Computed values

At the GGA-PBEsol level, Zr5C3As2 (R-3m) shows a conventional cell volume (hexagonal axes, Z = 3) of 459.6 Å³.
According to r²SCAN, Nb3CTe3 (P21/m) has a conventional cell volume (14 atoms) of 296.9 Å³.
At the PET-MAD-S 1.6 (machine-learned potential) level, In6NI3 (Fm-3m) shows a conventional cell volume (40 atoms) of 1527 Å³ and a volume per atom of 38.18 Å³.
According to MS-B86bl, ZrMo2N (P4/nmm) has a conventional cell volume of 111.9 Å³, a number of atoms in the cell of 8 and a volume per atom of 13.99 Å³.
According to GGA-PBE, Ni2NbSn (Fm-3m) has a conventional cell volume (Z = 4) of 238.4 Å³.
At the r²SCAN level, Sr3Mg2In9 (Immm) shows a conventional cell volume (Z = 2) of 771.4 Å³ and a volume per atom of 27.55 Å³.
According to GGA-PBE, Pd3Au5 (P4mm) has a conventional cell volume (8 atoms) of 135.3 Å³.
At the GGA-PBE level, Ba3Zr2SnO9 (Cmmm) shows a conventional cell volume of 447.4 Å³ and a number of formula units Z of 2.
At the PET-OMat-S (machine-learned potential) level, MgCoNi2B (P4/mmm) shows a conventional cell volume of 56.55 Å³ and a number of atoms in the cell of 5.
According to MS2, NaI (Fm-3m) has a conventional cell volume (Z = 4) of 267.0 Å³ and a volume per atom of 33.38 Å³.
At the PET-MAD-S 1.6+D3(BJ) (machine-learned potential) level, rock salt CsCl (Fm-3m) shows a conventional cell volume of 333.8 Å³, a number of formula units Z of 4 and a volume per atom of 41.73 Å³.
At the GGA-PBEsol level, MnFeNi2 (I-4m2) (remark: not the ground state) shows a conventional cell volume of 89.94 Å³, a number of formula units Z of 2 and a volume per atom of 11.24 Å³.
According to BLYP+D3(BJ), Sr2Ca2SiGeO8 (C2) has a conventional cell volume of 407.7 Å³ and a number of atoms in the cell of 28.
At the r²SCAN level, Tl3H2F (I4/mmm) shows a conventional cell volume (Z = 2) of 266.5 Å³ and a volume per atom of 22.21 Å³.
At the r²SCAN level, NaCu5S3 (P6322) shows a conventional cell volume (18 atoms) of 289.8 Å³.
At the r²SCAN level, WCo4Pd5 (Cmmm) shows a conventional cell volume (Z = 2) of 268.2 Å³.